{"compound": "wurtzite AlAs", "space_group": "P63mc, No. 186", "method": "r2SCAN+D3(BJ)", "volume of the conventional unit cell [Å³]": 90.59, "number of formula units Z": 2}
{"compound": "K2Mg3SiAs4", "space_group": "C222", "method": "r2SCAN+rVV10", "volume of the conventional unit cell [Å³]": 509.6, "number of formula units Z": 2}
{"compound": "HfLi2Br6", "space_group": "P-31m, No. 162", "method": "rev-vdW-DF2", "volume of the conventional unit cell (Z = 1) [Å³]": 238.5, "volume per atom [Å³]": 26.50}
{"compound": "Y5C", "space_group": "C2/m, No. 12", "method": "r2SCAN", "volume of the conventional unit cell (12 atoms) [Å³]": 340.2}
{"compound": "LiNbO3-type ZnSnO3", "space_group": "R3c", "method": "SevenNet-l3i5 (machine-learned potential)", "volume of the conventional unit cell (hexagonal axes) [Å³]": 352.4, "number of formula units Z": 6}
{"compound": "Ni2TaTiSi4", "space_group": "Pmm2, No. 25", "method": "HSE12", "volume of the conventional unit cell [Å³]": 105.8, "number of formula units Z": 1}
{"compound": "Ni3Cu5", "space_group": "Cmmm", "method": "r2SCAN", "volume of the conventional unit cell [Å³]": 176.0, "number of atoms in the cell": 16}
{"compound": "Ba4SiGeO8", "space_group": "Pmn21, No. 31", "method": "SevenNet-0 (machine-learned potential)", "volume of the conventional unit cell [Å³]": 481.4, "number of formula units Z": 2}
{"compound": "LiYRhAs", "space_group": "F-43m", "method": "PET-MAD-S 1.6 (machine-learned potential)", "volume of the conventional unit cell (Z = 4) [Å³]": 264.7, "volume per atom [Å³]": 16.55}
{"compound": "MgHfO3", "space_group": "I4/mcm", "method": "PBEsol", "volume of the conventional unit cell (20 atoms) [Å³]": 243.4, "volume per atom [Å³]": 12.17}
{"compound": "Cs2KRbCa4Sb4", "space_group": "I4mm", "method": "PBEsol", "volume of the conventional unit cell [Å³]": 969.2, "number of formula units Z": 2}
{"compound": "ordered Mg0.25Cd0.75Se", "space_group": "P-43m, No. 215", "method": "PBEsol", "volume of the conventional unit cell [Å³]": 221.5, "number of atoms in the cell": 8}
{"compound": "Sn3Ba3N4", "space_group": "P4/nmm, No. 129", "method": "r2SCAN", "volume of the conventional unit cell (20 atoms) [Å³]": 446.8, "volume per atom [Å³]": 22.34}
{"compound": "Sr2Nd4Y2Bi4O6Te", "space_group": "I4mm", "method": "r2SCAN", "volume of the conventional unit cell [Å³]": 924.9, "number of formula units Z": 2}
{"compound": "NbTi2Mo", "space_group": "Fm-3m", "method": "rSCAN", "volume of the conventional unit cell (16 atoms) [Å³]": 262.2}
{"compound": "Mg2BaAs2O8", "space_group": "R-3, No. 148", "method": "r2SCAN", "volume of the conventional unit cell (hexagonal axes, Z = 3) [Å³]": 507.6, "volume per atom [Å³]": 13.02}
{"compound": "GaAlK2S4", "space_group": "C2, No. 5", "method": "PBEsol", "volume of the conventional unit cell (16 atoms) [Å³]": 421.0}
{"compound": "spinel Ti2MnO4", "method": "PBEsol", "volume of the conventional unit cell (56 atoms) [Å³]": 610.9, "volume per atom [Å³]": 10.91}
{"compound": "Sc4Sr3O9", "space_group": "R3, No. 146", "method": "r2SCANh", "volume of the conventional unit cell (hexagonal axes, Z = 3) [Å³]": 653.8, "volume per atom [Å³]": 13.62}
{"compound": "Cu5Co13Y6", "space_group": "P-3m1, No. 164", "method": "r2SCAN", "volume of the conventional unit cell (24 atoms) [Å³]": 355.9}
{"compound": "CaZnTa2N2O4", "space_group": "I-42m", "method": "HSE06", "volume of the conventional unit cell [Å³]": 234.1, "number of formula units Z": 2}
{"compound": "AlTa3N6", "space_group": "P-4m2", "method": "r2SCAN", "volume of the conventional unit cell (10 atoms) [Å³]": 113.7}
{"compound": "ZnO", "method": "PBEsol", "volume of the conventional unit cell (4 atoms) [Å³]": 47.16}
{"compound": "AlH3", "space_group": "R-3c, No. 167", "method": "MACE-MPA-0 (machine-learned potential)", "volume of the conventional unit cell (hexagonal axes, 24 atoms) [Å³]": 214.6}